r2SCAN+rVV10 gives Ca11ZnSb9 [Iba2] an average Bader charge of Ca of 1.39 e, an average Bader charge of Zn of 0.09 e and an average Bader charge of Sb of -1.70 e.
r2SCAN+rVV10 predicts that monoclinic C₇H₁₉Cl₂N₃OPtS [No. 9] has an average Bader charge of Cl of -0.58 e.
r2SCAN+U gives alpha-Cu₃(AsO₄)₂ [No. 14] an average Bader charge of Cu of 1.30 e, an average Bader charge of As of 2.82 e and an average Bader charge of O of -1.19 e.
r2SCAN gives hexagonal Sc₃P₂Te [No. 194] an average Bader charge of Sc of 1.66 e, an average Bader charge of P of -1.85 e and an average Bader charge of Te of -1.26 e.
r2SCAN predicts that rhombohedral LaY₃ [No. 166] has an average Bader charge of La of 0.01 e and an average Bader charge of Y of 0.02 e.
r2SCAN+rVV10 predicts that monoclinic Cs₂Pb₂SeS₂ [No. 12] has an average Bader charge of Cs of 0.79 e, an average Bader charge of Pb of 0.79 e, an average Bader charge of Se of -1.01 e and an average Bader charge of S of -1.07 e.
r2SCAN+rVV10 predicts that monoclinic FrAsH [No. 12] has an average Bader charge of Fr of 0.74 e, an average Bader charge of As of -0.38 e and an average Bader charge of H of -0.36 e.
r2SCAN+rVV10 predicts that monoclinic C₆H₆AgLiN₄ [No. 14] has an average Bader charge of Li of 0.91 e, an average Bader charge of Ag of 0.48 e, an average Bader charge of C of 0.62 e, an average Bader charge of N of -1.44 e and an average Bader charge of H of 0.11 e.
r2SCAN gives Y6ZnSe2S3 [C2/m] an average Bader charge of Y of 1.71 e, an average Bader charge of Zn of -2.13 e, an average Bader charge of Se of -1.58 e and an average Bader charge of S of -1.66 e.
r2SCAN predicts that orthorhombic Ce₃RuSn₆ [No. 63] has an average Bader charge of Ce of 1.38 e, an average Bader charge of Ru of -1.01 e and an average Bader charge of Sn of -0.52 e.
r2SCAN predicts that cubic NiCuZnAl [No. 216] has an average Bader charge of Ni of -1.07 e, an average Bader charge of Cu of -0.73 e, an average Bader charge of Zn of 0.13 e and an average Bader charge of Al of 1.67 e.
r2SCAN predicts that Ba2ThO4 [Pbam] has an average Bader charge of Ba of 1.53 e, an average Bader charge of Th of 2.66 e and an average Bader charge of O of -1.43 e.
r2SCAN+U+rVV10 predicts that tetragonal Fr₂CrBr₄ [No. 139] has an average Bader charge of Fr of 0.85 e, an average Bader charge of Cr of 1.27 e and an average Bader charge of Br of -0.74 e.
r2SCAN predicts that orthorhombic TiNbAs [No. 59] has an average Bader charge of Ti of 1.25 e, an average Bader charge of Nb of 0.41 e and an average Bader charge of As of -1.67 e.
r2SCAN+rVV10 gives triclinic C₁₂H₁₃N₃O₃ [No. 2] an average Bader charge of C of 0.33 e, an average Bader charge of H of 0.30 e, an average Bader charge of O of -1.27 e and an average Bader charge of N of -1.33 e.
r2SCAN gives rhombohedral AgBi₂IrO₆ [No. 146] an average Bader charge of Ag of 0.66 e, an average Bader charge of Bi of 2.02 e, an average Bader charge of Ir of 1.82 e and an average Bader charge of O of -1.09 e.
r2SCAN gives tetragonal CaC₂ [No. 139] an average Bader charge of Ca of 1.58 e and an average Bader charge of C of -0.79 e.
r2SCAN predicts that BaCu2Al3 [P6/mmm] has an average Bader charge of Ba of 1.10 e, an average Bader charge of Cu of -1.11 e and an average Bader charge of Al of 0.38 e.
r2SCAN gives AgZn2 [C2/m] an average Bader charge of Ag of -0.27 e and an average Bader charge of Zn of 0.14 e.
r2SCAN gives rhombohedral MgCu₆Al₈ [No. 148] an average Bader charge of Mg of 1.58 e, an average Bader charge of Cu of -2.12 e and an average Bader charge of Al of 1.39 e.
r2SCAN gives trigonal Cs₃GdSb₂O₆ [No. 164] an average Bader charge of Cs of 0.82 e, an average Bader charge of Gd of 2.22 e, an average Bader charge of Sb of 1.70 e and an average Bader charge of O of -1.35 e.
r2SCAN predicts that tetragonal Sr₅Au₃ [No. 140] has an average Bader charge of Sr of 1.20 e and an average Bader charge of Au of -1.94 e.
r2SCAN gives hexagonal ThRhP [No. 194] an average Bader charge of Th of 1.92 e, an average Bader charge of Rh of -0.86 e and an average Bader charge of P of -1.06 e.
r2SCAN predicts that NdB6 [Pm-3m] has an average Bader charge of Nd of 1.83 e and an average Bader charge of B of -0.30 e.
r2SCAN predicts that monoclinic Sc₆PTe₃S₂ [No. 12] has an average Bader charge of Sc of 1.58 e, an average Bader charge of P of -2.16 e, an average Bader charge of Te of -1.31 e and an average Bader charge of S of -1.70 e.
r2SCAN predicts that tetragonal AgZnGa₂ [No. 123] has an average Bader charge of Ag of -0.24 e, an average Bader charge of Zn of 0.20 e and an average Bader charge of Ga of 0.02 e.
r2SCAN+rVV10 predicts that C32H22F2N6NiS4 [P-1] has an average Bader charge of Ni of 0.56 e, an average Bader charge of C of 0.21 e, an average Bader charge of N of -1.31 e, an average Bader charge of H of 0.11 e, an average Bader charge of S of -0.08 e and an average Bader charge of F of -0.69 e.
r2SCAN gives tetragonal LaNb₂Ga₄ [No. 139] an average Bader charge of La of 1.36 e, an average Bader charge of Nb of 0.56 e and an average Bader charge of Ga of -0.62 e.
r2SCAN+rVV10 gives triclinic C₁₇H₁₁Cl₂N₃Zn [No. 2] an average Bader charge of Zn of 1.19 e, an average Bader charge of C of 0.18 e, an average Bader charge of N of -1.32 e, an average Bader charge of H of 0.10 e and an average Bader charge of Cl of -0.68 e.
r2SCAN predicts that SrLa2Zn3 [P4/mmm] has an average Bader charge of Sr of 1.24 e, an average Bader charge of La of 1.12 e and an average Bader charge of Zn of -1.16 e.
r2SCAN gives tetragonal YMg₂Pt₂ [No. 139] an average Bader charge of Y of 1.86 e, an average Bader charge of Mg of 1.52 e and an average Bader charge of Pt of -2.45 e.
r2SCAN gives hexagonal Y₃IrAgAuIn₃ [No. 174] an average Bader charge of Y of 1.69 e, an average Bader charge of Ir of -2.10 e, an average Bader charge of Ag of -0.89 e, an average Bader charge of Au of -1.54 e and an average Bader charge of In of -0.18 e.